Calculations on HfZrTiNi3PdAs4 in Pm with DFT (r2SCAN) yield an E_hull of 36 meV per atom, a cohesive energy of 5.01 eV/atom, a total DOS at the Fermi energy of 0.18 per eV per atom, a bare electronic specific heat coefficient γ of 4.6 mJ/(mol K²), a D_calc of 8.40 g/cm^3 and a spin-orbit-corrected formation energy per atom of -0.798 eV/atom. With DFT (r2SCAN), we obtain for AlTiRh2 in Fm-3m an E_hull of 18 meV per atom, a cohesive energy of 5.85 eV/atom, a total DOS at the Fermi energy of 0.72 per eV per atom, a bare electronic specific heat coefficient γ of 6.80 mJ/(mol K²) and a D_calc of 8.31 g/cm^3. Calculations on Al2Sc4Y in R-3m with DFT (r2SCAN) yield an E_hull of 49 meV per atom, a cohesive energy of 4.19 eV/atom, a total DOS at the Fermi energy of 0.84 per eV per atom, a bare electronic specific heat coefficient γ of 13.79 mJ/(mol K²) and a D_calc of 3.36 g/cm^3. Calculations on ZnIrCa2N in P4/mmm with DFT (r2SCAN) yield an E_hull of 100 meV per atom, a cohesive energy of 4.13 eV/atom, a total DOS at the Fermi energy of 0.25 per eV per atom, a bare electronic specific heat coefficient γ of 2.90 mJ/(mol K²), a D_calc of 6.19 g/cm^3 and a spin-orbit-corrected formation energy per atom of -0.612 eV/atom. With DFT (r2SCAN), we obtain for AlMn4Ti5 in P4/mmm an E_hull of 22 meV per atom, a cohesive energy of 4.19 eV/atom, a total DOS at the Fermi energy of 0.67 per eV per atom, a bare electronic specific heat coefficient γ of 15.7 mJ/(mol K²) and a D_calc of 5.73 g/cm^3. With DFT (r2SCAN), we obtain for Ga2Ag3La4 in P-3m1 an E_hull of 112 meV per atom, a cohesive energy of 3.69 eV/atom, a total DOS at the Fermi energy of 1.00 per eV per atom, a bare electronic specific heat coefficient γ of 21.24 mJ/(mol K²) and a D_calc of 7.22 g/cm^3. With DFT (r2SCAN), we obtain for PtAu4 in I4/m an E_hull of 22 meV per atom, a cohesive energy of 3.85 eV/atom, a total DOS at the Fermi energy of 0.30 per eV per atom, a bare electronic specific heat coefficient γ of 3.60 mJ/(mol K²), a D_calc of 19.2 g/cm^3 and a spin-orbit-corrected formation energy per atom of 0.020 eV/atom. Calculations on La3YBi3 in P213 with r2SCAN+rVV10 yield an E_hull of 49 meV per atom, a cohesive energy of 4.59 eV/atom, a total DOS at the Fermi energy of 0.57 per eV per atom, a bare electronic specific heat coefficient γ of 9.38 mJ/(mol K²), a D_calc of 8.12 g/cm^3 and a spin-orbit-corrected formation energy per atom of -1.048 eV/atom. Calculations on La6SnAs2Te3 in C2/m with r2SCAN+rVV10 yield an E_hull of 10 meV per atom, a cohesive energy of 5.28 eV/atom, a total DOS at the Fermi energy of 0.39 per eV per atom, a bare electronic specific heat coefficient γ of 11.0 mJ/(mol K²), a D_calc of 6.29 g/cm^3 and a spin-orbit-corrected formation energy per atom of -1.740 eV/atom. With r2SCAN+rVV10, we obtain for C20H20AsF6O4S12 in P-1 an E_hull of 246 meV per atom, a cohesive energy of 4.42 eV/atom, a total DOS at the Fermi energy of 0.08 per eV per atom, a bare electronic specific heat coefficient γ of 12.0 mJ/(mol K²) and a D_calc of 2.03 g/cm^3. Calculations on Ti2VIr in P42/mmc with DFT (r2SCAN) yield an E_hull of 78 meV per atom, a cohesive energy of 5.88 eV/atom, a total DOS at the Fermi energy of 0.77 per eV per atom, a bare electronic specific heat coefficient γ of 7.28 mJ/(mol K²), a D_calc of 9.48 g/cm^3 and a spin-orbit-corrected formation energy per atom of -0.597 eV/atom. Calculations on Zr6PdPt in I4/mmm with DFT (r2SCAN) yield an E_hull of 35 meV per atom, a cohesive energy of 5.95 eV/atom, a total DOS at the Fermi energy of 0.72 per eV per atom, a bare electronic specific heat coefficient γ of 13.68 mJ/(mol K²), a D_calc of 8.52 g/cm^3 and a spin-orbit-corrected formation energy per atom of -0.460 eV/atom.